First-principles data

Crystal; Symmetry; Case; experiment; Theory; Remark; Result
trigonal magnesium lanthanum copper phosphide (MgLaCuP2); P3m1; -; -; hybrid DFT (HSE06); -; volume 20.6 Å³ per atom
orthorhombic Fe-Ga-Al compound Fe3GaAl2; Pmmm; -; -; DFT (r2SCAN); -; "plasma frequency 2.91 eV; rms Fermi velocity 4.34 ×10⁵ m/s; resistivity times mean free path 26.3 ×10⁻¹⁶ Ω m²; lowest plasma frequency 2.80 eV; highest plasma frequency 2.97 eV; resistivity times mean free path along best axis 23.9 ×10⁻¹⁶ Ω m²"
monoclinic Ag-Al compound Ag4Al3; Cm; -; -; DFT (r2SCAN); -; "reflectance (450 nm) 72 %; reflectance (550 nm) 74 %; reflectance (633 nm) 77 %; reflectance (650 nm) 77 %"
rhombohedral yttrium aluminum fluoride (YAlF6); R-3; -; -; DFT (r2SCAN); -; electronic permittivity by r2SCAN 1.95
tetragonal GeNi2SiY; P4/nmm; 1/1 superlattice; -; r2SCAN-L; doubtful: it includes the strain energy of another functional's geometry; formation energy -0.74 eV per atom
alpha-PbO2-type GeO2; Pbcn; neutral Ge vacancy, Ge-rich; -; DFT (r2SCAN); -; change of net moment 0.0 μB
orthorhombic GePdSiTa; Pmn2_1; -; -; HSE12; -; calculated band gap 0.00 eV
orthorhombic Sc-Ni-Pt compound Sc2NiPt3; Cmmm; -; -; DFT (r2SCAN); -; "states at the Fermi level per eV per atom of its element (Sc 3d) 0.26; states at the Fermi level per eV per atom of its element (Ni 3d) 0.35; states at the Fermi level per eV per atom of its element (Pt 5d) 0.20"
hexagonal Br2GaI; P6_3/mmc; -; -; r2SCAN+rVV10; -; calculated band gap 1.16 eV
tetragonal scandium cobalt silicide (Sc5Co4Si); P4/mmm; -; -; DFT (r2SCAN); -; "elastic constant C33 171.0 GPa; elastic constant C44 63.79 GPa; largest spin moment on one atom 1.295 μB; Poisson's ratio (Hill average) 0.241; longitudinal speed of sound in a polycrystal 5.964 km/s; transverse speed of sound in a polycrystal 3.482 km/s"
rhombohedral lithium tungsten oxide; R-3; calculated at 300 K; -; DFT (r2SCAN); -; "cubic forces at classical thermal displacements percent of harmonic 16; four phonon percent of heat carrying phonons scattering 17; tunnelling percent of conductivity 12"
monoclinic copper germanium selenide; Cc; Ge_{Cu} center, 4a site (0.01, 0.25, 0.5), most favorable growth conditions for the defect; -; r2SCAN with HSE06 band edges; further charges may be stable; "formation energy with Fermi level at valence band top (charge +3) 2.00 eV; formation energy with Fermi level at valence band top (charge +1) 1.02 eV"
tetragonal GeN4SnZn2; I-4; -; -; DFT (r2SCAN); -; "mean phonon frequency (Zn) 182 cm-1; mean phonon frequency (Sn) 193 cm-1; mean phonon frequency (Ge) 274 cm-1; mean phonon frequency (N) 564 cm-1"
orthorhombic indium sulfide (In4S3); Pnnm; p-type transport; -; HSE06 + SOC; -; "Seebeck coefficient at 300 K (doping 1e+18 per cm³) 403 μV/K; Seebeck coefficient at 300 K (doping 1e+19 per cm³) 214 μV/K; Seebeck coefficient at 300 K (doping 1e+20 per cm³) 90 μV/K; Seebeck coefficient at 300 K (doping 1e+21 per cm³) 22 μV/K"
monoclinic Br3F2Pu2; C2/m; -; -; r2SCAN+U; -; "energy above hull 21 meV/atom; density 6.87 g/cm³"
hexagonal N4Si2W; P6_3/mmc; -; -; hybrid DFT (HSE06); -; calculated band gap 2.96 eV
LaAsP4; P21/m; -; -; DFT (r2SCAN); -; "vibrational free energy (50 K) 44 meV/atom; vibrational free energy (100 K) 41 meV/atom; vibrational free energy (200 K) 25 meV/atom; vibrational free energy (298 K) 0.0 meV/atom; vibrational free energy (600 K) -117 meV/atom; vibrational free energy (1000 K) -329 meV/atom"
tetragonal ordered ZnSb1.5As0.5; P4_1; -; -; DFT (r2SCAN); -; "shear modulus 26 GPa; Young's modulus 67 GPa"
BaSrO (Ba fraction 0.492); Fm-3m; random-alloy phase; -; hybrid DFT (HSE06); -; calculated band gap with spin-orbit coupling 3.80 eV
monoclinic Hf3S6Se4TaZr; Cm; -; -; MACE-MPA-0 (machine-learned potential); doubtful: it includes the strain energy of another functional's geometry; energy of mixing from Hf3Zr2S6Se4 and Hf3Ta2S6Se4 in the Cm structure 0.862 meV/atom
orthorhombic lithium cobalt palladium oxide (LiCoPdO4); Imma; -; -; r2SCAN+U; -; "nearest neighbours (Co–O) 1.92 Å; nearest neighbours (Li–O) 1.96 Å; nearest neighbours (Pd–O) 2.00 Å"
monoclinic La-Pt-Ga compound La3Pt2Ga4; C2/m; -; -; DFT (r2SCAN); -; resistivity times mean free path along worst axis 37.0 ×10⁻¹⁶ Ω m²
orthorhombic La-Y-Au compound LaY3Au2; Pmc2_1; -; -; DFT (r2SCAN); -; "interband ε2 (3 eV) 9.2; interband ε2 (5 eV) 5.7"
Sr3SbI3; I4132; -; -; DFT (r2SCAN); -; net magnetic moment 0.00 μB per atom
CaFe2O4-type strontium scandate; -; Mg_{Sc} center, 4c site (0.07, 0.25, 0.39); -; r2SCAN with HSE06 band edges; -; "zero phonon line (electron capture at charge 0) 4.23 eV; relaxation energy (electron capture at charge 0) 1.24 eV; mean phonon energy (electron capture at charge 0) 58 meV; lower bound on the Huang Rhys factor (electron capture at charge 0) 21.2; classical barrier to nonradiative capture (electron capture at charge 0) 1.80 eV; emission peak if radiative (electron capture at charge 0) 2.99 eV"
triclinic In2O5P; P-1; mobile electrons; -; HSE06 + SOC; -; "highest power factor over relaxation time (300 K) 5.8 ×10¹⁰ W/(m K² s); highest power factor over relaxation time (600 K) 16 ×10¹⁰ W/(m K² s); highest power factor over relaxation time (900 K) 26 ×10¹⁰ W/(m K² s)"
clinocervantite (diantimony tetroxide); -; Cl_{O} center, Wyckoff site 8f, x = 0.19, y = 0.45, z = 0.68, optimal growth conditions for forming this defect; -; r2SCAN with HSE06 band edges; -; "formation energy with Fermi level at valence band top (charge +1) 0.33 eV; formation energy with Fermi level at valence band top (charge -1) 6.66 eV"
tetragonal thallium bismuth chloride (Tl3BiCl6); P4_2/m; -; -; r2SCAN+rVV10; -; calculated least direct gap with spin-orbit coupling 2.54 eV
tetragonal V-Fe-Ni-Ga compound VFeNiGa; I-4m2; -; -; DFT (r2SCAN); -; "reflectance (450 nm) 59 %; reflectance (550 nm) 56 %; reflectance (633 nm) 56 %; reflectance (650 nm) 56 %"
orthorhombic molybdenum tribromide; Pmmn; -; MoBr3 (phase not stated): formation enthalpy -284 kJ/mol (298 K); B3LYP; it relaxed far from the starting structure; formation energy -0.86 eV per atom
monoclinic AsBe2P3Si2; C2; -; -; r2SCAN+rVV10; -; volume 17.1 Å³ per atom
orthorhombic Hf-Co-Ni compound Hf2CoNi; Amm2; -; -; DFT (r2SCAN); -; volume 15.8 Å³ per atom